Computed values

crystal, space group, theory, result
zirconium bismuth antimonide Zr2BiSb3, "P21/m, no. 11", r2SCAN meta-GGA, unit-cell volume 300.5 Å³; number of formula units Z 2
Hg4Se3S, "P-43m, no. 215", TM, unit cell volume 227.5 Å³; number of atoms in the cell 8
zirconium tantalum copper carbide Zr2TaCu2C3, "I4/mmm, no. 139", r2SCAN meta-GGA, volume of the unit cell (Z = 2) 199.2 Å³
γ-TaNO, -, PET-OMAD-S (machine-learned potential), unit cell volume (Z = 8) 321.2 Å³; volume per atom 13.38 Å³
sodium indium gallium oxide Na3In2GaO6, "P-31m, no. 162", MACE-MPA-0 (machine-learned potential), unit cell volume (12 atoms) 149.5 Å³; volume per atom 12.46 Å³
potassium copper antimonide KCu2Sb2, "I4/mmm, no. 139", r²SCAN+rVV10, unit cell volume (Z = 2) 231.6 Å³; volume per atom 23.16 Å³
ZnOsAs2, R3m, DFT (PBEsol), conventional cell volume (hexagonal axes) 255.0 Å³; number of atoms in the cell 12
intermetallic Ta7Cr, "C2/m, no. 12", DFT (PBEsol), cell volume V 270.2 Å³; number of formula units Z 2
titanium indium nitride Ti3InN, "Pm-3m, no. 221", SCAN, volume of the conventional unit cell (Z = 1) 72.76 Å³
MgZn3Se2Te2, Cmmm, BEEF-vdW, unit-cell volume 371.6 Å³; number of atoms in the cell 16; volume per atom 23.23 Å³
cesium palladium fluoride CsPdF3, "P63/mmc, no. 194", r2SCAN meta-GGA, volume of the conventional unit cell 523.5 Å³; number of formula units Z 6
MgZnSbN3, Cmc21, r²SCAN+rVV10, cell volume 314.2 Å³; number of formula units Z 4
intermetallic U4Pt11Ga20, "C2/m, no. 12", r2SCAN meta-GGA, cell volume (Z = 2) 1204 Å³; volume per atom 17.20 Å³
CsInSe2, I-4m2, r²SCAN+rVV10, unit-cell volume 259.4 Å³; number of formula units Z 2; volume per atom 32.42 Å³
AsAt3, "R-3, no. 148", r²SCAN+D3(BJ), unit-cell volume (hexagonal axes) 958.0 Å³; number of formula units Z 6
yttrium hexaboride (YB6), "Pm-3m, no. 221", DFT (PBEsol), volume of the unit cell (Z = 1) 67.69 Å³; volume per atom 9.670 Å³